Computed values

triclinic Mo3O5 (space group P-1, No. 2) by HSE06 hybrid DFT => net moment per formula unit 0.00 μB
monoclinic RuBi2FeO6 (space group C2/m, No. 12) by SCAN (remark: doubtful; another spin order may be lower) => net moment per formula unit 3.17 μB
monoclinic InAsO4 (space group P2_1/c, No. 14) by r²SCAN+rVV10 => net moment per formula unit 0.00 μB
La3RhO7 (space group Cmcm) by r2SCAN meta-GGA => net moment per formula unit 2.00 μB
triclinic Cs3CuF6 (space group P-1, No. 2) by r²SCAN+D3(BJ)-ATM (remark: another spin order may be lower) => net moment per formula unit 2.0 μB
triclinic Mg8Hg3ReTe12 (space group P1, No. 1) by r²SCAN+rVV10 => net moment per formula unit 0.00 μB
TiGe3 (space group P-1) by r2SCAN meta-GGA => net moment per formula unit 0.00 μB
tetragonal Cu2MgGeTe4 (space group I-42m, No. 121) by r²SCAN+rVV10 => net moment per formula unit 0.00 μB
triclinic Zn7Be5Si6O24 (space group P1, No. 1) by HSE06 hybrid DFT => net moment per formula unit 0.00 μB
rhombohedral Ca2MnWO6 (space group R3, No. 146) by r²SCAN+U => net moment per formula unit 0.00 μB
orthorhombic ZnSO4 (space group Cmcm, No. 63) by r²SCAN+U => net moment per formula unit 0.00 μB
tetragonal TlMnHI2 (space group P4/mmm, No. 123) by r²SCAN+U+rVV10 => net moment per formula unit 0.00 μB
Rb2IrClBr5 (space group I4mm) by GGA-PBEsol => net moment per formula unit 0.97 μB
rhombohedral Sr2F5 (space group R-3m, No. 166) by r²SCAN+rVV10 => net moment per formula unit 0.00 μB
cubic SrCrF6 (space group Fm-3m, No. 225) by SCAN => net moment per formula unit 2.0 μB
cubic EuB6 (space group Pm-3m, No. 221) by HSE06 hybrid DFT => net moment per formula unit 6.96 μB